formula & space group & theory & result \\
\hline
InAl(BO$_3$)$_2$ & #148 & r2SCAN, harmonic & upper edge divided by lower edge of the lowest-frequency gap in the r2SCAN phonon spectrum (set to 1 without a gap) 1.13; vibrational zero-point energy at the r²SCAN level 106.2 meV per atom; S$_{vib}$(298 K, r2SCAN) 121 J/(mol K) \\
Ga$_2$TeSe$_2$ & #9 & r2SCAN, harmonic & upper edge divided by lower edge of the lowest-frequency gap in the r2SCAN phonon spectrum (set to 1 without a gap) 1.1; vibrational zero-point energy at the r²SCAN level 27.1 meV per atom; S$_{vib}$(298 K, r2SCAN) 191.5 J/(mol K); harmonic vibrational heat capacity per unit volume at 298 K calculated with r2SCAN 1.45 MJ/(m³·K) \\
YScSe3 & Pnma & r2SCAN, harmonic & upper edge divided by lower edge of the lowest-frequency gap in the r2SCAN phonon spectrum (set to 1 without a gap) 1; vibrational zero-point energy at the r²SCAN level 27.6 meV per atom; S$_{vib}$(298 K, r2SCAN) 183.5 J/(mol K) \\
BiTiRuO6 & P312 & harmonic phonons (r2SCAN, with PBEsol+U's Born charges) & upper edge divided by lower edge of the lowest-frequency gap in the r2SCAN phonon spectrum (set to 1 without a gap) 1.07; vibrational zero-point energy at the r²SCAN level 63.6 meV per atom; S$_{vib}$(298 K, r2SCAN) 189.9 J/(mol K); harmonic heat capacity C$_V$ at 298 K (r2SCAN) 174.6 J/(mol K) \\